Calculated properties

At the r2SCAN+U level, MnFe3O2(PO4)2 (C2) shows a total spin moment of 0.00 μB per formula unit.

At the DFT-LDA level, hexagonal ReCo3 (P6_3/mmc) shows a total spin moment of 0.01 μB per formula unit.

According to r2SCAN meta-GGA, orthorhombic Ca2RhO4 (Cmce) (remark: the magnetic order is undecided) has a total spin moment of 1.00 μB per formula unit.

According to r2SCAN+rVV10, Ba3SbF4 (P-3m1) has a total spin moment of 0.00 μB per formula unit.

At the r2SCAN meta-GGA level, CoTi2WN5 (C2/m) shows a total spin moment of 0.00 μB per formula unit.

At the GGA-PBE level, L10 FePt (P4/mmm) shows a total spin moment of 3.3 μB per formula unit.

At the r2SCAN meta-GGA level, Ca3LaGaSb4 (Cmc21) shows a total spin moment of 0.00 μB per formula unit.

According to GGA-PBE, monoclinic NaSbO2 (sodium metaantimonite) (C2/c) has a total spin moment of 0.00 μB per formula unit.

At the HSE06 hybrid DFT level, monoclinic YHfTaO6 (P2_1/c) shows a total spin moment of 0.00 μB per formula unit.

At the r2SCAN+D4 level, BiZnO2Cl (P4mm) shows a total spin moment of 0.00 μB per formula unit.

According to r2SCAN+rVV10, tetragonal Sr3NiO4 (I4/mmm) has a total spin moment of 0.00 μB per formula unit.

At the GGA-PBE level, trigonal CoCu2 (P-3m1) shows a total spin moment of 1.60 μB per formula unit.

According to AM05, L12 Fe3Ni has a total spin moment of 7.23 μB per formula unit.

According to r2SCAN+D4, Li3Ge4Br11 (C2) has a total spin moment of 0.00 μB per formula unit.

According to r2SCAN meta-GGA, monoclinic LiNiB (P2_1/c) has a total spin moment of 0.00 μB per formula unit.

According to HSEsol, spinel MnRh2O4 (remark: not the ground state) has a total spin moment of 5.00 μB per formula unit.

According to HSE06 hybrid DFT, tetragonal InCuFe2Se4 (I-42m) has a total spin moment of 0.00 μB per formula unit.

According to r2SCAN meta-GGA, tetragonal Nb2CrMn (P4/mmm) has a total spin moment of 0.62 μB per formula unit.

According to r2SCAN meta-GGA, tetragonal CsBa4Nb13O22 (I4mm) has a total spin moment of 0.00 μB per formula unit.

According to r2SCAN meta-GGA, CsNpO4 (Pbcm) has a total spin moment of 0.00 μB per formula unit.

According to r2SCAN+rVV10, rhombohedral Tl2Ca3I8 (R-3m) has a total spin moment of 0.00 μB per formula unit.

According to r2SCAN meta-GGA, rhombohedral MoC (molybdenum monocarbide) (R3m) has a total spin moment of 0.00 μB per formula unit.

According to HSE06 hybrid DFT, orthorhombic Hf6CrOsRu4 (Immm) (remark: another spin order may be lower) has a total spin moment of 1.93 μB per formula unit.

At the r2SCAN meta-GGA level, tetragonal Ni3Ir2 (I4/mmm) shows a total spin moment of 1.4 μB per formula unit.